DFT results

## tetragonal CaBeF₄ (I4₁/a, tetragonal), +1.8% shear strain between [110] and [001]
optPBE-vdW results
total energy per atom referenced to zero strain: 0.501 meV/atom
σ_shear: 0.788 GPa

## cubic AlN (Fm-3m, cubic), -3.6% biaxial strain in the (001) plane, other dimensions held
mBEEF results
total energy per atom referenced to zero strain: 50.98 meV/atom
mean biaxial stress (tension positive): -29.89 GPa

## tetragonal SrTiO3 (I4/mcm), +2% uniaxial strain along [100], other dimensions held
PET-MAD-S 1.6 (machine-learned potential) results
total energy per atom referenced to zero strain: 4.530 meV/atom
uniaxial stress (+ tensile, − compressive): 6.001 GPa

## monoclinic Rb₂Al₂BiAsH₂ (Pm, monoclinic), -2.4% uniaxial strain along [010]
r2SCAN meta-GGA results
total energy per atom referenced to zero strain: 2.827 meV/atom
uniaxial stress (+ tensile, − compressive): -1.432 GPa

## rhombohedral TaNb₆Co₆ (R-3m, rhombohedral), -0.75% biaxial strain in the (10-10) plane
SevenNet-l3i5 (machine-learned potential) results
total energy per atom referenced to zero strain: 1.312 meV/atom
mean biaxial stress (tension positive): -1.949 GPa

## cubic Mg₆SnO₈ (Fm-3m, cubic), +1.5% biaxial strain in the (001) plane, other dimensions held
MACE-MPA-0 (machine-learned potential) results
total energy per atom referenced to zero strain: 4.200 meV/atom
mean biaxial stress (tension positive): 3.962 GPa

## D019 MoCo₃, -2% uniaxial strain along [1-100]
SevenNet-0 (machine-learned potential) results
total energy per atom referenced to zero strain: 3.144 meV/atom
uniaxial stress (+ tensile, − compressive): -4.324 GPa

## trigonal InGa₄AlN₆ (P3, trigonal), -1.5% uniaxial strain along [0001]
GFN1-xTB (tight binding) results
total energy per atom referenced to zero strain: 1.529 meV/atom
uniaxial stress (+ tensile, − compressive): -2.488 GPa

## trigonal AlBPSb (P3m1, trigonal), +2% biaxial strain in the (0001) plane, other dimensions held
DFT (PBEsol) results
total energy per atom referenced to zero strain: 10.51 meV/atom
mean biaxial stress (tension positive): 4.208 GPa

## rhombohedral RbAu₃Si (R3m, rhombohedral), +1% biaxial strain in the (11-20) plane
N12 results
total energy per atom referenced to zero strain: 1.168 meV/atom
mean biaxial stress (tension positive): 0.846 GPa

## Mg5SSeTe3 (R3m), +1.6% uniaxial strain along [0001], other dimensions held
r2SCAN meta-GGA results
total energy per atom referenced to zero strain: 1.770 meV/atom
uniaxial stress (+ tensile, − compressive): 1.181 GPa

## wurtzite GaP, +1% biaxial strain in the (11-20) plane
GFN1-xTB (tight binding) results
total energy per atom referenced to zero strain: 1.988 meV/atom
mean biaxial stress (tension positive): 1.402 GPa